Formula; Space group; Method; Cell volume (Z = 4) [Å³]; Volume per atom [Å³]
orthorhombic HfMoN2; Imm2, No. 44; DFT (PBE); 176.3; 11.02